Computed values

Task: estimate the PBE force theorem, Monte Carlo result for MnPdGa4 in P42/mmc (transition: Néel).
Answer: force-theorem Neel temperature 335 K